Formula; Space group; System; Functional; Remark; Result
zinc-blende ZnSe; F-43m; Cl on Se's site next to Cl on Se's site; HSE; the host may rearrange around Cl_Se–Cl_Se(0); "metastable (+/0) defect level above the top of the valence band 1.72 eV; metastable (+/0) defect level below the bottom of the conduction band 0.69 eV"
cubic C; Fd-3m, No. 227; beryllium at a substitutional site adjacent to a carbon self-interstitial; r²SCAN; Be_C–C_i(+2) has rearranged away from the named sites; metastable (2+/+) defect level above the top of the valence band 2.20 eV
theta-Al2O3; C2/m; interstitial H next to interstitial H; r²SCAN; -; "metastable (2+/+) defect level above the top of the valence band 3.91 eV; metastable (+/0) defect level above the top of the valence band 1.16 eV; metastable (0/-) defect level above the top of the valence band 5.60 eV; metastable (-/2-) defect level above the top of the valence band 2.84 eV"
wurtzite GaN; P63mc, No. 186; fluorine on the nitrogen site adjacent to tin on the gallium site; HSE; -; "metastable (3+/2+) defect level above the top of the valence band 1.34 eV; metastable (3+/2+) defect level below the bottom of the conduction band 1.86 eV; metastable (2+/+) defect level above the top of the valence band 1.15 eV; metastable (2+/+) defect level below the bottom of the conduction band 2.05 eV"